Sr2NiTeO6 [P2_1/c]; r2SCAN+U; isochoric heat capacity C_V at T = 50 K: 36 J/(mol K); isochoric heat capacity C_V at T = 100 K: 94 J/(mol K); isochoric heat capacity C_V at T = 200 K: 164 J/(mol K); isochoric heat capacity C_V at T = 298 K: 198 J/(mol K); isochoric heat capacity C_V at T = 600 K: 234 J/(mol K); isochoric heat capacity C_V at T = 1000 K: 243 J/(mol K)
In2HfO5 [P21/c]; PET-MAD, harmonic, on a structure that the potential relaxed and DFT didn't; ω_upper/ω_lower of the lowest phonon gap (MLIP, 1 if none): 1; vibrational zero-point energy calculated with a machine learning force field: 62.4 meV per atom; S_vib (298 K, MLIP): 164.8 J/(mol K)
Ti0.65P0.18Al0.17 glass; r2SCAN meta-GGA (remark: a learned potential made the glass); DOS at E_F: 0.83 per eV per atom; bare electronic specific heat coefficient: 2.4 ×10⁻⁴ k_B/K per atom
Ho5In3 [P6_3/mcm]; r2SCAN meta-GGA; energy above the convex hull: 24 meV per atom; density of states at the Fermi energy: 1.15 per eV per atom; bare electronic specific heat coefficient γ: 21.76 mJ/(mol K²); theoretical density: 8.53 g/cm^3